DFT results

r2SCAN+rVV10 run on BaLaNO (Pca21) (remark: doubtful: it relaxed to a cell whose proportions differ from the given one's by over 8%) finished: cell volume V (16 atoms) = 368.8 Å³
r2SCAN+rVV10 run on NaCr2O4 (P21/m) finished: volume of the conventional unit cell (14 atoms) = 160.0 Å³, volume per atom = 11.43 Å³
OFR2 run on Zr5C4O (Immm) finished: unit-cell volume = 255.4 Å³, number of formula units Z = 2, volume per atom = 12.77 Å³
r²SCAN run on Ir4GeSi3 (Pm) finished: cell volume = 116.2 Å³, number of atoms in the cell = 8
PBEsol run on CsRbK2I4 (P2/m) finished: cell volume V = 379.5 Å³, number of formula units Z = 1
PBEsol run on CuGaSiTe4 (I-4) finished: unit cell volume (14 atoms) = 398.0 Å³, volume per atom = 28.43 Å³
MACE-MPA-0 (machine-learned potential) run on TlCu3Se2 (C2/m) finished: volume of the unit cell = 488.4 Å³, number of atoms in the cell = 24
r2SCAN+rVV10 run on Na2SrZrCl8 (P2/m) finished: unit cell volume = 328.7 Å³, number of formula units Z = 1
vdW-DF2 run on V4SeS7 (R3m) finished: unit cell volume (hexagonal axes) = 745.4 Å³, number of formula units Z = 3, volume per atom = 20.71 Å³
WC run on zinc-blende AlP (F-43m) finished: unit cell volume (8 atoms) = 166.0 Å³, volume per atom = 20.75 Å³
r²SCAN run on ZrMnGa5 (P4/mmm) finished: volume of the conventional unit cell = 116.3 Å³, number of atoms in the cell = 7, volume per atom = 16.62 Å³
PBEsol run on GeSnPCl (R3m) finished: unit-cell volume (hexagonal axes, Z = 3) = 270.4 Å³, volume per atom = 22.53 Å³
PBEsol run on TaNbN2 (Imm2) finished: volume of the conventional unit cell = 85.14 Å³, number of formula units Z = 2
r2SCAN+D4 run on AsOBr (P21/c) finished: cell volume (Z = 4) = 290.9 Å³, volume per atom = 24.24 Å³
r2SCAN+rVV10 run on Ca2Au2Bi (P4/mbm) finished: volume of the unit cell (10 atoms) = 245.6 Å³
HSE06+D3(BJ) run on SiGeS2Se2 (P21) finished: unit cell volume = 291.4 Å³, number of atoms in the cell = 12